DFT results

| Crystal | Space group | Functional | Result |
|---|---|---|---|
| CoZn | P-6m2, hexagonal | MACE-MPA-0 (machine-learned potential) | volume of the conventional unit cell 24.61 Å³; number of atoms in the cell 2 |
| ZrTaTiWC4 | Cm, monoclinic | PET-OMat-S (machine-learned potential) | cell volume V 178.7 Å³; number of atoms in the cell 16 |
| TaVTe5Se3 | P1, triclinic | PBE | conventional cell volume 269.2 Å³; number of atoms in the cell 10 |
| Cu2NiZrO4 | P2/m | r2SCAN | unit cell volume (Z = 1) 98.54 Å³; volume per atom 12.32 Å³ |
| Sn4Ge3Si5 | Cm, monoclinic | MS2 | volume of the conventional unit cell (Z = 2) 639.2 Å³ |
| HfPt2O6 | P-31m, trigonal | PET-OMat-S (machine-learned potential) | cell volume V (9 atoms) 104.6 Å³ |
| Cs6OTe2 | P-3m1, trigonal | PBEsol+D3(BJ) | cell volume V 341.7 Å³; number of formula units Z 1; volume per atom 37.96 Å³ |
| L12 Pt3Al | - | rSCAN | unit-cell volume 59.08 Å³; number of formula units Z 1 |